formula, symmetry, case, method, remark, result, experimental value
In4GaSb2As3, Cm, -0.5% biaxial strain in the (100) plane, BLYP, -, calculated band gap Eg 0.00 eV, -
AgTbSe2, No. 109, -, r²SCAN + SOC, "The undoped crystal's own electrons and holes change the coefficient by 10 μV/K or more up to 10¹⁸ per cm³ at 900 K, and the second set's often at heavier doping and lower temperature too. Those values hang on the gap, and on giving electrons and holes the same relaxation time. r2SCAN usually makes a gap too narrow. In the DFT code and without spin-orbit coupling, HSE06 gives these bands a gap of 1.43 eV", "intrinsic a-axis conductivity per unit relaxation time (σa/τ) at T = 600 K 0.00049 ×10¹⁸ per Ω m s; intrinsic a-axis conductivity per unit relaxation time (σa/τ) at T = 900 K 0.021 ×10¹⁸ per Ω m s; σc/τ (undoped, 600 K) 0.00047 ×10¹⁸ per Ω m s; σc/τ (undoped, 900 K) 0.015 ×10¹⁸ per Ω m s", -
SnPdRhLa, No. 187, -, DFT (r2SCAN), -, per-atom electron population of the occupied La(5d) states 2.0; occupied La 5d band centre relative to EF -2.49 eV; per-atom electron population of the occupied La(4f) states 0.2; occupied La 4f band centre relative to EF -2.02 eV; per-atom electron population of the occupied Rh(4d) states 8.4; occupied Rh 4d band centre relative to EF -2.19 eV, -
PdLa8As3Te4, No. 166, -, r²SCAN+rVV10, -, bulk modulus 62 GPa, -
Zn4CdSeTe4, No. 44, -, r²SCAN+D3(BJ), -, average ε∞ 7.583; long-wavelength refractive index n∞ averaged over polarisation directions 2.754, -
melilite-type Be2Pr2GeO7, -, -, DFT (r2SCAN), -, first-neighbor distance r(Be–O) 1.57 Å; first-neighbor distance r(Ge–O) 1.75 Å; first-neighbor distance r(Pr–O) 2.39 Å, -
NiMgSi3, No. 65, -, DFT (r2SCAN), elastically unstable, elastic tensor component C44 -3.0 GPa; elastic tensor component C55 28.2 GPa; elastic tensor component C66 69.9 GPa, -
BiSrBaBr, No. 166, -, rev-vdW-DF2, -, formation enthalpy -1.53 eV per atom, -
NpMg3N4, No. 139, -, DFT (r2SCAN), -, K/G 1.50; longitudinal speed of sound 6.74 km/s; transverse sound velocity 4.01 km/s; average acoustic velocity 4.44 km/s; Debye characteristic temperature 590 K; lower limit of lattice thermal conductivity 1.6 W/mK, -
Li5La5Si4N12, P-4b2, "O on N's site, site 8i at 0.03 0.33 0.81", hybrid DFT (HSE06), further charges may be stable, (1+/0) thermodynamic transition level above the valence band edge 3.48 eV; (1+/0) thermodynamic transition level below the conduction band edge 0.06 eV, -
iron cobaltite, No. 74, -, DFT (r2SCAN), -, "highest magnetic moment on any atom 3.85 μ_B; μ_0M_s 0.34 T; lowest energy among non-FM spin configurations, referenced to FM -129 meV per magnetic atom", "Co2FeO4 (spinel, Fd-3m): saturation moment per atom 0.14 μB (0 K)"
Hf5CN4, No. 12, -, DFT (PBEsol), -, lowest zone-center optical phonon frequency (negative if imaginary) 116.6 cm⁻¹, -